Calculated properties

Formula; Symmetry; Functional; Remark; Result
K2Pd4P3; I-4m2, no. 119; r2SCAN meta-GGA; -; "unit cell volume 342.4 Å³; number of atoms in the cell 18"
La3Ce4Th4; I4/mmm; r2SCAN meta-GGA; -; "conventional cell volume 698.3 Å³; number of formula units Z 2"
CuZnP2O7; C2/m, no. 12; SevenNet-l3i5 (machine-learned potential); not the ground state; "volume of the conventional unit cell 499.5 Å³; number of formula units Z 4"
MgO2; Pnnm, no. 58; r2SCAN+rVV10; -; "volume of the conventional unit cell 57.00 Å³; number of atoms in the cell 6"